Calculated properties

- ordered In0.5Ga0.25Al0.25N (space group No. 44), biaxial ε_∥ = +1%, (001) plane: SevenNet-l3i5 (machine-learned potential) average volume per atom 13.8 Å³ per atom
- Ca2RuIn (space group Immm): DFT-r2SCAN net magnetization 0.00 μB per atom
- Cr1 Mn3 Na3 S8 (space group No. 166): DFT-r2SCAN plasma frequency 1.90 eV, v_F,rms 3.07 ×10⁵ m/s, ρλ 45.1 ×10⁻¹⁶ Ω m², min. plasma freq. 0.95 eV, largest principal plasma frequency 2.23 eV, ρλ product along the best axis 33.6 ×10⁻¹⁶ Ω m²
- C9H23N3Si (space group No. 2): r²SCAN+rVV10 N 2p PDOS per atom integrated over occupied states 3.4, band center ε_2p − E_VBM of occupied N states -3.77 eV, H 1s PDOS per atom integrated over occupied states 0.7, band center ε_1s − E_VBM of occupied H states -5.17 eV, Si 3p PDOS per atom integrated over occupied states 1.5, band center ε_3p − E_VBM of occupied Si states -3.21 eV
- Ni5ZnTe (space group P4/mmm): DFT-r2SCAN principal component of the electric field gradient at the zinc site -0.95 ×10²¹ V/m², zinc electric field gradient (EFG) asymmetry parameter 0.00, unsigned quadrupole coupling constant (QCC) of Zn 2.80 MHz, highest nuclear quadrupole resonance frequency of zinc 0.841 MHz, principal component of the electric field gradient at the tellurium site 2.22 ×10²¹ V/m², tellurium electric field gradient (EFG) asymmetry parameter 0.00
- Mn1 S3 Tl1 U1 (space group No. 63): DFT-r2SCAN average atomic basin volume of thallium from Bader analysis 31.2 Å3, average atomic basin volume of manganese from Bader analysis 12.9 Å3, average atomic basin volume of uranium from Bader analysis 20.6 Å3, average atomic basin volume of sulfur from Bader analysis 29.5 Å3
- Hf5In (space group P-62m): DFT-PBEsol density of states N(E) averaged over approximately E_F ± 0.2 eV 0.675 states/eV per atom, isotropic shear modulus μ (Hill approximation) 59.65 GPa, modulus of elasticity (Hill average) 152.3 GPa, elastic modulus C11 191.0 GPa, elastic modulus C12 65.45 GPa, elastic modulus C13 77.00 GPa
- Cl5 F1 Ga1 Tl1 (space group No. 1): BLYP average volume per atom 25.5 Å³ per atom
- Sb2 Sc6 Zn1 (space group No. 189): DFT-r2SCAN magnetic transition temperature from mean-field theory (MFT) 954 K, Curie-Weiss temperature θ_CW 942 K, energy width of the spin-wave spectrum 888 meV
- Fe1 Ga1 Mo2 N1 (space group No. 123): DFT-r2SCAN net magnetization 0.31 μB per atom
- Ge1 O5 Sr1 Zr1 (space group No. 15): DFT-r2SCAN high-frequency dielectric constant ε_∞ 3.60, ε_ion 14.9, refractive index n 1.90, refractive index anisotropy (Δn) 0.085, sub-bandgap reflectance 0.096, electronic part of the polarisability (α_el) 12.5 Å³ per formula unit
- Mn1 Rb4 S4 (space group No. 137): r²SCAN+rVV10 Fermi-level density of states 0.13 per eV per atom
- Ti3Ir2Ga3 (space group P-62m), on the lattice of Ti3Co2Ga3: MACE-MPA-0 (machine-learned potential) (remark: without LO-TO splitting) top zone-centre optical mode 340 cm-1
- O4 Ti1 W1 (space group No. 14): HSEsol calculated E_g (direct) 0.94 eV, volumetric mass density 7.90 g/cc
- O6 Pt1 Y2 Zn1 (space group No. 14): DFT-r2SCAN Pugh's ratio B/G 2.92, longitudinal speed of sound 5.94 km s⁻¹, shear-wave speed c_s 2.88 km s⁻¹, average speed of sound 3.24 km s⁻¹, Debye temp. 426 K, glass limit of κ_lat 1.3 W/m·K
- Sr2Cu3Ga2 (space group C2/m): DFT-r2SCAN width of the photon-energy range with hyperbolic dispersion 0.00 eV, interband ε_2 averaged over 800–2500 nm 36